Calculations on Mg2TiRh4Ge in P4/mmm with r2SCAN yield a convex hull distance ΔE_hull of 1 meV/atom, an atomization energy per atom of 4.97 eV per atom, a Fermi-level density of states of 0.26 per eV per atom, a Sommerfeld constant without mass enhancement of 4.80 mJ/(mol K²) and a crystallographic density Dx of 8.51 g cm⁻³.
Calculations on tetragonal Ta₅Mn in P4/mmm with r2SCAN yield a convex hull distance ΔE_hull of 52 meV/atom, an atomization energy per atom of 7.17 eV per atom, a Fermi-level density of states of 0.81 per eV per atom, a Sommerfeld constant without mass enhancement of 11.46 mJ/(mol K²), a crystallographic density Dx of 15.84 g cm⁻³ and a formation energy with SOC of -0.005 eV per atom.